formula & space group & case & theory & result \\
\hline
Sn$_2$TiMg$_5$ & C222 & - & PBEsol+DMFT & maximum long-time d-shell magnetic moment in the paramagnetic phase 0.950 Bohr magnetons; largest equal-time local magnetic moment of any d shell 1.980 Bohr magnetons; quasiparticle mass enhancement factor m*/m$_b$ 1.560 \\
Fe$_2$La$_2$O$_3$S$_2$ & I4/mmm & - & PBEsol+DMFT & maximum long-time d-shell magnetic moment in the paramagnetic phase 3.788 Bohr magnetons; largest equal-time local magnetic moment of any d shell 3.819 Bohr magnetons \\
IrTiAs & P$\bar{6}$2m & - & PBEsol+DMFT & maximum long-time d-shell magnetic moment in the paramagnetic phase 0.196 Bohr magnetons; largest equal-time local magnetic moment of any d shell 1.625 Bohr magnetons; quasiparticle mass enhancement factor m*/m$_b$ 1.148 \\
Ni$_5$Pt$_4$ & - & (100) film, about 8 Å thick ({110} on the underlying cubic axes) & PBEsol+DMFT & maximum long-time d-shell magnetic moment in the paramagnetic phase 0.720 Bohr magnetons; largest equal-time local magnetic moment of any d shell 1.059 Bohr magnetons \\
CrTiMo$_2$N$_4$ & Imma & on the lattice of Hf2TiCrN4 & PBEsol+DMFT & maximum long-time d-shell magnetic moment in the paramagnetic phase 2.841 Bohr magnetons; largest equal-time local magnetic moment of any d shell 3.084 Bohr magnetons \\
SnVSSe$_3$ & Cm & - & PBEsol+DMFT & maximum long-time d-shell magnetic moment in the paramagnetic phase 1.128 Bohr magnetons; largest equal-time local magnetic moment of any d shell 2.008 Bohr magnetons; quasiparticle mass enhancement factor m*/m$_b$ 2.115 \\
Ta2CrGe3C6 & P3m1 & on the lattice of Ta2TiGe3C6 & PBEsol+DMFT & maximum long-time d-shell magnetic moment in the paramagnetic phase 2.074 Bohr magnetons; largest equal-time local magnetic moment of any d shell 2.627 Bohr magnetons \\
Ca6NbO8 & Fm-3m & - & PBEsol+DMFT & maximum long-time d-shell magnetic moment in the paramagnetic phase 0.866 Bohr magnetons; largest equal-time local magnetic moment of any d shell 1.472 Bohr magnetons \\
ordered Hf$_{0.5}$Zr$_{0.5}$TiAs & I4mm & - & PBEsol+DMFT & maximum long-time d-shell magnetic moment in the paramagnetic phase 0.204 Bohr magnetons; largest equal-time local magnetic moment of any d shell 1.642 Bohr magnetons; quasiparticle mass enhancement factor m*/m$_b$ 1.190 \\
tetrataenite (NiFe) & - & +2.4% uniaxial strain along [001] & PBEsol+DMFT & maximum long-time d-shell magnetic moment in the paramagnetic phase 2.073 Bohr magnetons; largest equal-time local magnetic moment of any d shell 2.501 Bohr magnetons \\
Ni$_2$PtCo$_3$Fe$_2$ & Pmm2 & - & PBEsol+DMFT & maximum long-time d-shell magnetic moment in the paramagnetic phase 2.444 Bohr magnetons; largest equal-time local magnetic moment of any d shell 2.717 Bohr magnetons \\
Co$_8$HfMg$_3$ & P3m1 & - & PBEsol+DMFT & maximum long-time d-shell magnetic moment in the paramagnetic phase 0.462 Bohr magnetons; largest equal-time local magnetic moment of any d shell 1.478 Bohr magnetons; quasiparticle mass enhancement factor m*/m$_b$ 1.717 \\